Computed values

r2SCAN gives FeCoBe₆ in Fm-3m, no. 225 a magnetic moment of 3.59 μB/formula unit.
r2SCAN predicts that orthorhombic perovskite SrTcO₃ in Pnma, no. 62 has a magnetic moment of 0.00 μB/formula unit.
r2SCAN predicts that SrRhGa in P4/nmm, no. 129 has a magnetic moment of 0.00 μB/formula unit.
WC gives HfNb₂V₃N₆ in P312, no. 149 (remark: doubtful; another spin order may be lower) a magnetic moment of 0.57 μB/formula unit.